{"formula": "Hg2SeTe", "sg": "R3m", "xc": "r²SCAN+rVV10", "cell volume (hexagonal axes) [Å³]": 382.2, "number of formula units Z": 3}
{"formula": "NiAs-type SnAu", "xc": "DFT-r2SCAN", "volume of the unit cell [Å³]": 91.63, "number of atoms in the cell": 4}
{"formula": "RhCuAl", "sg": "P-3m1", "xc": "DFT-PBEsol", "unit cell volume [Å³]": 76.77, "number of formula units Z": 2, "volume per atom [Å³]": 12.79}
{"formula": "Ti3TaNb2W3Al3", "sg": "Imm2", "xc": "DFT-PBEsol", "volume of the conventional unit cell (Z = 2) [Å³]": 385.9}
{"formula": "SrCaAuSi3", "sg": "Fmmm", "xc": "DFT-r2SCAN", "cell volume (48 atoms) [Å³]": 1078, "volume per atom [Å³]": 22.45}
{"formula": "LuScV2O8", "sg": "I-4", "xc": "DFT-HSE06", "unit cell volume (24 atoms) [Å³]": 261.0, "volume per atom [Å³]": 10.88}
{"formula": "C3H6CrN2O6", "sg": "P21/m", "xc": "DFT (LDA)", "unit cell volume [Å³]": 335.7, "number of formula units Z": 2}
{"formula": "CsMn2V2O7Cl", "sg": "Pma2", "xc": "r²SCAN+U", "unit cell volume (26 atoms) [Å³]": 439.7, "volume per atom [Å³]": 16.91}
{"formula": "half-Heusler TiFeTe", "xc": "PET-OMat-S+D3(BJ) (machine-learned potential)", "cell volume V [Å³]": 196.1, "number of formula units Z": 4, "volume per atom [Å³]": 16.34}
{"formula": "dimolybdenum nitride", "sg": "R-3m", "xc": "PBE+D3(BJ)", "volume of the unit cell (hexagonal axes) [Å³]": 106.3, "number of atoms in the cell": 9, "volume per atom [Å³]": 11.81}
{"formula": "SrRhBi2", "sg": "Immm", "xc": "DFT-r2SCAN", "unit cell volume (Z = 8) [Å³]": 881.3}
{"formula": "Sr2CuWO6", "sg": "I4/m", "xc": "r²SCAN+U", "unit cell volume (Z = 2) [Å³]": 248.6}
{"formula": "Ca2AlAsS2", "sg": "R3m", "xc": "DFT-r2SCAN", "conventional cell volume (hexagonal axes) [Å³]": 834.5, "number of atoms in the cell": 36, "volume per atom [Å³]": 23.18}
{"formula": "Ga4P3As", "sg": "Amm2", "xc": "MACE-MPA-0+D3(BJ) (machine-learned potential)", "unit cell volume [Å³]": 333.8, "number of formula units Z": 2, "volume per atom [Å³]": 20.86}
{"formula": "ordered Mg0.5Zn0.5SnO3", "sg": "Pm", "xc": "DFT-PBEsol", "cell volume [Å³]": 236.1, "number of atoms in the cell": 20}
{"formula": "elpasolite K2NaVF6", "xc": "r²SCAN+U", "volume of the conventional unit cell (Z = 4) [Å³]": 570.8, "volume per atom [Å³]": 14.27}
{"formula": "AlNi", "sg": "R-3m", "xc": "DFT (LDA)", "cell volume (hexagonal axes) [Å³]": 70.89, "number of formula units Z": 3}
{"formula": "YK2BiSeS3", "sg": "Pm", "xc": "DFT-r2SCAN", "unit cell volume [Å³]": 219.2, "number of formula units Z": 1, "volume per atom [Å³]": 27.40}
{"formula": "CaMgAgAuCd", "sg": "C2221", "xc": "PBEsol+D3(BJ)", "unit cell volume [Å³]": 422.7, "number of formula units Z": 4}
{"formula": "BaCaAg2As2", "sg": "P-3m1", "xc": "optB88-vdW", "unit-cell volume (6 atoms) [Å³]": 153.5}
{"formula": "CsLiMnSe2", "sg": "I-4m2", "xc": "r²SCAN+rVV10", "unit cell volume (Z = 2) [Å³]": 262.6}
{"formula": "MgZn2P2", "sg": "I41/acd", "xc": "HSEsol", "unit cell volume (Z = 32) [Å³]": 3046, "volume per atom [Å³]": 19.04}
{"formula": "Hg2Tl3", "sg": "I-43d", "xc": "DFT-r2SCAN", "unit cell volume [Å³]": 1254, "number of atoms in the cell": 40}
{"formula": "ordered InAs0.2Sb0.8", "sg": "Cm", "xc": "DFT-HSE06", "cell volume V [Å³]": 672.7, "number of atoms in the cell": 20, "volume per atom [Å³]": 33.64}